crystal & symmetry & case & functional & remark & result \\
\hline
ZrTiTa₄Mo₆ & C2/m & under 2.5 GPa & DFT (PBEsol) & - & lowest zone-center optical phonon frequency (negative if imaginary) 109.9 cm^-1 \\
NbSn & P2₁3 & - & DFT (r2SCAN) & - & average volume per atom 20.2 Å^3/atom \\
Ba3SiS5 & I4/mcm & holes & r2SCAN + SOC & - & (PF/τ)_max (300 K) 9.9 ×10¹⁰ W/(m K² s); (PF/τ)_max (600 K) 23 ×10¹⁰ W/(m K² s); (PF/τ)_max (900 K) 29 ×10¹⁰ W/(m K² s) \\
Ag5SiO4 & Pnnm & - & hybrid DFT (HSE06) & - & computed lowest direct bandgap 1.89 eV; computed band gap in the presence of spin-orbit coupling 1.63 eV; D_calc 7.25 g/cm³; energy relative to competing phases 25 meV atom⁻¹ \\
SrAgSb & P6₃/mmc & - & hybrid DFT (HSE06) & - & high-frequency dielectric constant ε∞ 11.9; refractive index n 3.45; birefringence δ 0.521; sub-gap reflectivity R 0.303; electronic polarizability volume 15.7 Å³ per formula unit \\
SrPbS₂ & R3̄m & - & hybrid DFT (HSE06) & - & average volume per atom 27.2 Å^3/atom \\
CCl₃F₃Ge & C2/m & - & HSE06+BSE & - & EB of the lowest-lying direct exciton 3.027 eV; lowest bright exciton energy 3.920 eV; refractive index at 589 nm including excitonic effects 1.624 \\
Cd₂GeSiP₄ & I4̄ & Hg at the Cd position (Hg_Cd) (site 2 of 2), 1/10 substitution & hybrid DFT (HSE06) & - & computed largest spacing between adjacent energy levels near the Fermi level 2.058 eV; computed highest occupied to lowest unoccupied eigenvalue gap 2.058 eV \\
MnIrCoAl & F4̄3m & neutral vacant Al site (Va_Al), 32 atoms per supercell, pure elements as reference & TM & doubtful: it includes the strain energy of another functional's geometry & formation energy 4.58 eV \\
Cs₂YScSe₄ & P3̄m1 & - & SevenNet-l3i5 (machine-learned potential) & - & lowest zone-center optical phonon frequency (negative if imaginary) 31.26 cm^-1 \\
Ca3GeN3 & R-3 & at 600 K & DFT (r2SCAN) & - & heat-carrier mean free path (median) 21 nm; κ-weighted median phonon speed 3.7 km s⁻¹; median τ of heat-carrying phonons 5.0 ps \\
YInGaAlAs₄ & Pm & - & DFT (PBEsol) & - & average volume per atom 26.4 Å^3/atom \\
cubic TiN(100) covered by orthorhombic Cu₃Sn(021), lattice match 2 & - & - & r2SCAN+rVV10 & - & work of separation W_sep 1.27 J m⁻²; shortest distance across the interface 2.03 angstrom; contact potential difference V_CPD 1.71 eV \\
CaCl2·2H2O & Pbcn & - & r2SCAN+rVV10 & - & K0 18 GPa \\
Pt₂HfIn & P6₃/mmc & - & DFT (r2SCAN) & - & Pt 5d projected DOS at the Fermi level (states/eV per Pt atom) 0.20; Hf 5d projected DOS at the Fermi level (states/eV per Hf atom) 0.69; In 5s projected DOS at the Fermi level (states/eV per In atom) 0.029; In 5p projected DOS at the Fermi level (states/eV per In atom) 0.50 \\
ScNi₂Au & P4/mmm & - & DFT (r2SCAN) & - & K0 161 GPa \\
LiBiF4 & I41/amd & - & DFT (r2SCAN) & - & lowest zone-center optical phonon frequency (negative if imaginary) -145.8 cm^-1; one-third of the trace of the high-frequency dielectric tensor 2.777; direction-averaged n(0) 1.667; ne − no 0.067 \\
K₃Mg₂CoF₉ & P3̄m1 & - & r2SCAN+U & - & in-plane (ab) hole effective mass 17 m0 \\
Pnma GeS(100) on I41/amd LuPO4(100) & - & - & r2SCAN+rVV10 & - & work of separation W_sep 0.335 J m⁻²; shortest distance across the interface 2.62 angstrom; interfacial dipole 0.0464 eV \\
Mg₃Pt₁₂Ge & P4/mmm & - & DFT (r2SCAN) & - & C_abs/V of a small sphere in water (400–700 nm) 12 μm²/μm³; C_abs/V of a small sphere in water (700–1350 nm) 4.2 μm²/μm³ \\
Sc₂MnPt₉ & P4/mmm & neutral Mn antisite on the Sc site (Mn_Sc), supercell size: 24 atoms & PBEsol+DMFT & - & largest screened d-shell local moment in the paramagnetic phase 4.038 μB; maximum equal-time d-shell moment 4.134 μB \\
cubic AlAs(110) covered by cubic PbSe(100) & - & - & r2SCAN+rVV10 & - & work of separation W_sep 0.63 J m⁻²; shortest distance across the interface 2.41 angstrom; interfacial dipole -0.67 eV \\
C₃H₇MgNO₇ & P2₁2₁2₁ & - & r2SCAN+rVV10 & - & energy above the ground-state hull 219 meV atom⁻¹; cohesive energy 4.53 eV atom⁻¹; D_calc 1.73 g/cm³ \\
Ni₆PdPt₅ & Immm & - & r2SCAN + SOC & - & total spin magnetisation (μ₀M_spin) 0.57 T \\